First-principles data

MoSeTe in R3m by PBE+D3(BJ) -> elastic stiffness constant C13 21.08 GPa, elastic stiffness constant C33 61.40 GPa, elastic stiffness constant C44 23.92 GPa, isotropic Poisson ratio (VRH) 0.217
ZnSiN₂ (zinc silicon nitride) in R3m by vdW-DF -> elastic stiffness constant C13 65.69 GPa, elastic stiffness constant C33 316.1 GPa, elastic stiffness constant C44 66.77 GPa, isotropic Poisson ratio (VRH) 0.263, polycrystalline longitudinal elastic wave velocity v_l 7.678 km s⁻¹, isotropic aggregate V_S 4.357 km s⁻¹